Computed values

BiMn(BO₃)₂ (P-1, No. 2) / r2SCAN+U shifted to the HSE06 gap / computed onset above band gap: 0.33 eV / onset of direct absorption at 10 per μm: 3.50 eV / direct absorption at 589 nm: 0.00 per μm / efficiency of an ideal solar cell 0.5 μm thick by direct absorption: 7.0 %
Sc₅Ga₂Sn (I4/mcm, No. 140) / r²SCAN / volume: 21.6 Å³ per atom
RbLa(SO₄)₂ (P2/c, No. 13) / r²SCAN / mean Bader charge (Rb): 0.92 e / mean Bader charge (La): 2.33 e / mean Bader charge (S): 4.07 e / mean Bader charge (O): -1.42 e
SrPt₄Ag (F-43m, No. 216), (111)-oriented surface, terminated by a half-occupied layer of Ag over Pt / r²SCAN / work function: 3.91 eV
TlBa₃US₆ (R-3c, No. 167), for T = 600 K / r2SCAN+rVV10 / lattice thermal conductivity (a): 0.60 W/(m K) / lattice thermal conductivity (b): 0.60 W/(m K) / lattice thermal conductivity (c): 0.65 W/(m K)
NbW3Co4Ge4 (Pm) / r²SCAN / formation energy: -0.04 eV per atom
CrB-type WB / r²SCAN (remark: metallic, and in good metals electrons carry most of the heat) / electronic thermal conductivity by Wiedemann Franz at 300 K: 56 W/(m K) / bulk over shear modulus: 1.73 / longitudinal sound speed: 6.40 km/s / transverse sound speed: 3.66 km/s / mean sound speed: 4.06 km/s / Debye temperature: 555 K / minimum lattice thermal conductivity: 1.6 W/(m K) [observed: WB (I41/amd): Debye temperature 391 K (calorimetric, low-temperature specific heat)]
BaSb2Se4 (P21/c), Ba vacancy, site 4e at 0.16 0.19 0.11 / HSE / transition level above valence band (+2/0): 0.13 eV / transition level below conduction band (+2/0): 1.51 eV / transition level above valence band (0/-2): 0.45 eV / transition level below conduction band (0/-2): 1.20 eV
Nb2Mo4Si5 (Ibam) / r²SCAN / states at the Fermi level per eV per atom of its element (Nb 4d): 1.00 / states at the Fermi level per eV per atom of its element (Mo 4d): 0.93 / states at the Fermi level per eV per atom of its element (Si 3p): 0.087
MgCd₂ZnSe₄ (I-4, No. 82), point defect Zn_{Mg}, Δμ at the growth limit of lowest defect ΔH_f / r2SCAN+rVV10 with HSE06 band edges / formation energy with Fermi level in mid gap: -0.01 eV
CsNaCdS₂ (I-4m2, No. 119) / r2SCAN+rVV10 shifted to the HSE06 gap / onset of direct absorption at 1 per μm: 2.86 eV / computed onset above band gap: 0.10 eV / onset of direct absorption at 10 per μm: 3.74 eV / direct absorption at 589 nm: 0.00 per μm / efficiency of an ideal solar cell 0.5 μm thick by direct absorption: 6.4 %
Ba₃AsCl₃ (Pm-3m, No. 221) / N12 / mean electron effective mass: 0.44 electron masses
Sr3Pt7In2 (R-3m) / r²SCAN / interband ε2 (0.5 eV): 61 / interband ε2 (0.75 eV): 55 / interband ε2 (1 eV): 51 / interband ε2 (1.25 eV): 35 / interband ε2 (1.5 eV): 22 / interband ε2 (2 eV): 18
TaZr2MoP4 (Pmm2) / r2SCAN+D3(BJ)-ATM / formation energy: -1.09 eV per atom
Mn₂SiC (P6₃/mmc, No. 194), double counting: fixed, bands: pbesol, kelvin: 600 / PBEsol+DMFT at 600 K with a fixed double counting, paramagnetic / paramagnet's gap by DMFT: 0.0 eV / mass enhancement by DMFT: 3.30 / electronic heat capacity coefficient γ by DMFT, per formula unit: 70.4 mJ/(mol K²) / paramagnet's largest lasting local moment along one axis by DMFT: 1.30 μB / largest instantaneous local moment along one axis by DMFT: 2.27 μB
Ba2In2SnBi4 (C2/m) / r2SCAN+rVV10 / resistivity times mean free path along worst axis: 83.8 ×10⁻¹⁶ Ω m²
Ba₄CuInS₆ (P2₁/c, No. 14) / r2SCAN+rVV10 / electrons per atom (filled shells, Ba 5p): 6.0 / band centre from the valence band top (filled shells, Ba 5p): -12.68 eV / electrons per atom (filled shells, Cu 3d): 9.8 / band centre from the valence band top (filled shells, Cu 3d): -1.45 eV / electrons per atom (filled shells, In 5s): 1.0 / band centre from the valence band top (filled shells, In 5s): -7.29 eV
quadruple perovskite Cu₃CdFe₄O₁₂ / r²SCAN / mean spins with what they induce (Fe): 4.36 μB
Mg₂NiCuGa₄ (Amm2, No. 38) / r²SCAN / shear modulus: 48.7 GPa / Young's modulus: 124 GPa / Poisson ratio: 0.27 / density: 6.01 g/cm³ / hydrostatic bulk modulus: 91.0 GPa / universal anisotropy index: 0.23
Zr8Co2Zn (C2/m) / r²SCAN / reflectance (450 nm): 55 % / reflectance (550 nm): 55 % / reflectance (633 nm): 57 % / reflectance (650 nm): 57 %
YNi₄P₃ (P4/mmm, No. 123) / r²SCAN / formation energy: -0.86 eV per atom
Ba₃HfZrTiO₉ (P3m1, No. 156), +1% isotropic strain within the (0001) plane / vdW-DF2 / energy relative to the unstrained cell: 2.576 meV/atom / mean in-plane stress, positive in tension: 2.972 GPa
GaO (P4₁2₁2, No. 92) / r²SCAN / mean linear thermal expansion at 300 K: 0.0 ppm/K / mean linear thermal expansion from 300 to 1000 K: 1.3 ppm/K / fully quasi harmonic thermal expansion at 300 K: 0.0 ppm/K / mean Gruneisen parameter at 300 K: 0.01 / thermal pressure at 300 K: 0.01 MPa/K / zero point swelling: 0.55 % of volume
Ni₄Pd₅ (Immm, No. 71) / r²SCAN / field gradient Vzz (Ni): 1.52 ×10²¹ V/m² / field gradient's asymmetry (Ni): 0.16 / quadrupole coupling size (Ni): 5.97 MHz / highest NQR line (Ni): 3.00 MHz